Calculated properties

compound & space group & system & functional & remark & result \\
\hline
monocalcium aluminate (CaAl2O4) & P2_1/m, No. 11 & O-site Cl (ClO), crystallographic site 2e at (0.04, 0.25, 0.7), synthesis conditions most favoring the defect & r²SCAN with HSE06 band edges & further charges may be stable & energy of formation for net charge +1 with the electron chemical potential at the VBM -0.97 eV \\
Pm-3n V3Sn(110) on I-42d CuAlSe2(101) & - & - & r²SCAN+rVV10 & this method failed a lab check: work of separation & separation work 3.06 J/m^2 \\
chalcopyrite CuBSe2 & I-42d & +1.5% uniaxial strain along [110] & PBEsol & - & lowest Γ-point phonon frequency excluding acoustic modes (imaginary reported as negative) 72.96 cm-1 \\
CaCoRuC2 & I-4m2 & - & r²SCAN & - & ρλ product along the least favorable axis 22.4 ×10⁻¹⁶ Ω m² \\